Computed values

K4GeO4 in P-1
functional: r2SCAN
static relative permittivity: 7.5

KCO2N5 in P21/c
functional: r2SCAN
static relative permittivity: 4.4

AlNbO4 in P2/c
functional: PBEsol
static relative permittivity: 22.6
experiment: AlNbO4 (C2/m): static permittivity 12 (ceramic, at microwave frequency)

BaInTaO5 in C2/c
functional: r2SCAN
static relative permittivity: 39.8

ScOBr in Pmmn
functional: r2SCAN and r2SCAN+rVV10
static relative permittivity: 8.8

KGaGeS4 in I-4
functional: PBEsol
static relative permittivity: 8.0

MnC12N4H8Se2Cl2 in P-1
functional: r2SCAN+rVV10 and HSE06
static relative permittivity: 4.7

SrGa2O4 in Pnma
functional: PBEsol
static relative permittivity: 15.6
experiment: SrGa2O4 (P21/c): static permittivity 9.2 (ceramic, microwave frequency, sintered at 1275 C)